Computed values

calcium metaphosphate (CaP2O6) in C2/m / DFT (r2SCAN) / electron band mass: 0.50 m0
Pb3Cd2S4Se in R3m / DFT (r2SCAN) / electron band mass: 0.21 m0
MgZn3Sn4As8 in P1 / DFT (r2SCAN) / electron band mass: 0.04 m0
C2H6N10O2 in P-1, -1% biaxial strain in the (001) plane / rVV10 (remark: doubtful) / electron band mass: 4.08 m0
MgZn4O5 in R-3m / DFT-PBEsol / electron band mass: 0.22 m0
magnesium tetraboride (MgB4) in Pnma / DFT-PBEsol / electron band mass: 0.45 m0
AgAuP2O4 in Pm, 1 + 1 superlattice / rev-vdW-DF2 / electron band mass: 0.77 m0
FePO4 in Cmcm / r2SCAN+U / electron band mass: 11.00 m0
HgGeI4 in C2/m / r2SCAN+rVV10 / electron band mass: 0.49 m0
BaAuSbSe3 in P21/m / r2SCAN+rVV10 / electron band mass: 0.33 m0
InAl2Sb3 in Imm2, +1.5% shear strain between [010] and [100] / mBJ (remark: doubtful) / electron band mass: 0.09 m0
K4Ce3PmS8 in R-3m / r2SCAN+rVV10 / electron band mass: 1.30 m0
Na2PtCl2F4 in C2/m / DFT (r2SCAN) / electron band mass: 7.60 m0
HgC3NH4Cl2 in P-1 / r2SCAN+rVV10 / electron band mass: 2.30 m0
Ca3HfSi2O9 in P21/c / DFT (r2SCAN) / electron band mass: 0.68 m0
C11H11ClFeSi in Cc / r2SCAN+rVV10 / electron band mass: 8.20 m0
potassium yttrium double sulfate (KY(SO4)2) in P-3 / DFT (r2SCAN) / electron band mass: 2.90 m0
CuIrS2 in C2/m / DFT (r2SCAN) / electron band mass: 0.52 m0
Rb2SeBr2Cl4 in I4/mmm / r2SCAN+rVV10 / electron band mass: 0.48 m0
Ba4SrAu2O8 in I4/mmm / TASK / electron band mass: 0.82 m0
Cs2NaPO4 in P21/m / DFT (r2SCAN) / electron band mass: 0.42 m0
MgGe2I6 in C2/m / r2SCAN+rVV10 / electron band mass: 0.48 m0
Rb3Y3HfSe8 in R-3m / r2SCAN+rVV10 / electron band mass: 0.63 m0
C11H13NO2 in C2 / r2SCAN+rVV10 / electron band mass: 5.00 m0
lanthanum orthovanadate (LaVO4) in P4/nbm / DFT (r2SCAN) / electron band mass: 1.40 m0
Ga2TeSe4 in I4/m / r2SCAN+rVV10 / electron band mass: 0.28 m0
C14H14CoN2O8 in P-1 / r2SCAN+rVV10 / electron band mass: 2.40 m0
Cs2AmCl4 in I4/mmm / r2SCAN+rVV10 / electron band mass: 0.50 m0
C2H6CdCl2N10 in P21/c / r2SCAN+rVV10 / electron band mass: 7.40 m0
LaAsTe in Pnma / r2SCAN+rVV10 / electron band mass: 0.24 m0
C2H8CuMoN2O4 in P21/c / r2SCAN+rVV10 / electron band mass: 18.00 m0
Sr2OIF in Cmme / r2SCAN+rVV10 / electron band mass: 0.45 m0